{"formula": "Nb5Ge3", "sg": "I4/mcm", "case": "at 600 K", "xc": "r2SCAN", "cubic-to-harmonic force ratio in percent at classical thermal displacements": 18, "100 × τ_4ph⁻¹/τ_total⁻¹ for heat-carrying modes": 12, "percentage of κ_lat carried by phonon coherences": 8}
{"formula": "eldfellite-type NaV(SO4)2", "case": "calculated at 300 K", "xc": "r2SCAN+U", "cubic-to-harmonic force ratio in percent at classical thermal displacements": 14}
{"formula": "triclinic Sr6YMn(BO3)6", "sg": "No. 2", "case": "calculated at 300 K", "xc": "r2SCAN+U", "cubic-to-harmonic force ratio in percent at classical thermal displacements": 14, "100 × τ_4ph⁻¹/τ_total⁻¹ for heat-carrying modes": 8, "percentage of κ_lat carried by phonon coherences": 20}
{"formula": "cubic Cu6TaNbSe8", "sg": "No. 216", "case": "calculated at 600 K", "xc": "r2SCAN", "cubic-to-harmonic force ratio in percent at classical thermal displacements": 27, "100 × τ_4ph⁻¹/τ_total⁻¹ for heat-carrying modes": 18, "percentage of κ_lat carried by phonon coherences": 5}
{"formula": "rhombohedral Ba4ZrSe6", "sg": "No. 167", "case": "calculated at 300 K", "xc": "r2SCAN+rVV10", "cubic-to-harmonic force ratio in percent at classical thermal displacements": 18, "100 × τ_4ph⁻¹/τ_total⁻¹ for heat-carrying modes": 5, "percentage of κ_lat carried by phonon coherences": 15}
{"formula": "monoclinic VOF (vanadium(III) oxyfluoride)", "sg": "No. 4", "case": "calculated at 600 K", "xc": "r2SCAN+U", "cubic-to-harmonic force ratio in percent at classical thermal displacements": 22, "100 × τ_4ph⁻¹/τ_total⁻¹ for heat-carrying modes": 8, "percentage of κ_lat carried by phonon coherences": 14}
{"formula": "mullite-type Bi2Ga2Al2O9", "case": "calculated at 300 K", "xc": "r2SCAN", "cubic-to-harmonic force ratio in percent at classical thermal displacements": 14, "100 × τ_4ph⁻¹/τ_total⁻¹ for heat-carrying modes": 6, "percentage of κ_lat carried by phonon coherences": 7}
{"formula": "tetragonal Cd2GeSiAs4", "sg": "No. 82", "case": "calculated at 600 K", "xc": "r2SCAN+rVV10", "cubic-to-harmonic force ratio in percent at classical thermal displacements": 25, "100 × τ_4ph⁻¹/τ_total⁻¹ for heat-carrying modes": 25, "percentage of κ_lat carried by phonon coherences": 4}
{"formula": "tetragonal Zn3WN4", "sg": "No. 121", "case": "calculated at 300 K", "xc": "r2SCAN", "cubic-to-harmonic force ratio in percent at classical thermal displacements": 16, "100 × τ_4ph⁻¹/τ_total⁻¹ for heat-carrying modes": 9, "percentage of κ_lat carried by phonon coherences": 0.00}
{"formula": "cubic ZnMnCr4Te8", "sg": "No. 216", "case": "calculated at 300 K", "xc": "r2SCAN+rVV10", "cubic-to-harmonic force ratio in percent at classical thermal displacements": 18, "100 × τ_4ph⁻¹/τ_total⁻¹ for heat-carrying modes": 7, "percentage of κ_lat carried by phonon coherences": 1}
{"formula": "monoclinic SrGe3S4", "sg": "No. 6", "case": "calculated at 300 K", "xc": "r2SCAN", "cubic-to-harmonic force ratio in percent at classical thermal displacements": 20, "100 × τ_4ph⁻¹/τ_total⁻¹ for heat-carrying modes": 12, "percentage of κ_lat carried by phonon coherences": 9}
{"formula": "orthorhombic HoIrGe2", "sg": "No. 71", "case": "calculated at 600 K", "xc": "r2SCAN", "cubic-to-harmonic force ratio in percent at classical thermal displacements": 25, "100 × τ_4ph⁻¹/τ_total⁻¹ for heat-carrying modes": 15, "percentage of κ_lat carried by phonon coherences": 7}
{"formula": "triclinic La(H2PO2)3 (lanthanum hypophosphite)", "sg": "No. 2", "case": "calculated at 300 K", "xc": "r2SCAN", "cubic-to-harmonic force ratio in percent at classical thermal displacements": 16}
{"formula": "rhombohedral RbScO2", "sg": "No. 166", "case": "calculated at 300 K", "xc": "r2SCAN", "cubic-to-harmonic force ratio in percent at classical thermal displacements": 16, "100 × τ_4ph⁻¹/τ_total⁻¹ for heat-carrying modes": 10, "percentage of κ_lat carried by phonon coherences": 2}
{"formula": "monoclinic Ga7BN8", "sg": "No. 8", "case": "calculated at 300 K", "xc": "r2SCAN", "cubic-to-harmonic force ratio in percent at classical thermal displacements": 13, "100 × τ_4ph⁻¹/τ_total⁻¹ for heat-carrying modes": 2}
{"formula": "Ruddlesden-Popper Sr3Fe2O6", "sg": "No. 139", "case": "calculated at 600 K", "xc": "r2SCAN+U", "cubic-to-harmonic force ratio in percent at classical thermal displacements": 22, "100 × τ_4ph⁻¹/τ_total⁻¹ for heat-carrying modes": 16, "percentage of κ_lat carried by phonon coherences": 21}